We ran DFT-HSE06 on a Mg vacancy defect (Vac_{Mg}) in rhombohedral ZnMgSeS (R3m) and found that its (2+/0) transition level above the valence band is 0.72 eV, its (2+/0) transition level below the conduction band is 2.31 eV, its (0/1−) acceptor level above the valence band is 0.79 eV, its (0/1−) acceptor level below the conduction band is 2.23 eV, its (1−/2−) double acceptor level above the valence band is 1.00 eV and its (1−/2−) double acceptor level below the conduction band is 2.02 eV.
We ran r2SCAN+rVV10 with HSE06 band edges on a H interstitial (H_{i}) in monoclinic SnCdSbP (Cc) and found that its (1+/0) donor level above the valence band is 0.58 eV and its (1+/0) donor level below the conduction band is 0.01 eV.
When the Si self-interstitial (Si_{i}) in 9R-BaSiO3 is calculated with r2SCAN with HSE06 band edges (remark: further charges may be stable), the (4+/2+) transition level above the valence band is 1.66 eV, the (4+/2+) transition level below the conduction band is 3.65 eV, the (2+/1+) double donor level above the valence band is 3.96 eV, the (2+/1+) double donor level below the conduction band is 1.35 eV, the (1+/0) donor level above the valence band is 4.14 eV and the (1+/0) donor level below the conduction band is 1.17 eV.
We ran DD-RSH-CAM on a Cd vacancy defect (Vac_{Cd}) in rhombohedral InCdPSe (R3m) (remark: further charges may be stable) and found that its (2+/1−) transition level above the valence band is 0.39 eV, its (2+/1−) transition level below the conduction band is 1.17 eV, its (1−/2−) double acceptor level above the valence band is 1.07 eV and its (1−/2−) double acceptor level below the conduction band is 0.49 eV.